DFT results

BaCuF$_{6}$Hg [C2]
functional: r²SCAN shifted to the HSE06 gap
long-wavelength refractive index: 1.53
high-frequency dielectric constant ε$_{∞}$: 2.35
refractive index at a wavelength of 589 nm: 1.54
static electronic birefringence: 0.062
optical birefringence at 589 nm: 0.066
ν$_{d}$: 62

BaCrLaO$_{6}$Ti [F$\bar{4}$3m]
functional: r²SCAN+U
maximum sphere-projected spin moment: 2.36 μB

ordered LiTa$_{0.25}$Nb$_{0.75}$O$_{3}$ [R3], W atom occupying a Ta lattice site (WTa)
functional: hybrid DFT (HSE06)
remark: further charges may be stable
trap level E$_{t}$ − E$_{v}$ (+1/0): 4.16 eV
trap depth E$_{c}$ − E$_{t}$ (+1/0): 0.95 eV
trap level E$_{t}$ − E$_{v}$ (0/-1): 4.29 eV
trap depth E$_{c}$ − E$_{t}$ (0/-1): 0.82 eV

Cl$_{6}$CsI [C2/c]
functional: r²SCAN+rVV10 shifted to the HSE06 gap
long-wavelength refractive index: 2.23
high-frequency dielectric constant ε$_{∞}$: 4.95
refractive index at a wavelength of 589 nm: 2.44
static electronic birefringence: 0.023
optical birefringence at 589 nm: 0.038
ν$_{d}$: 6.3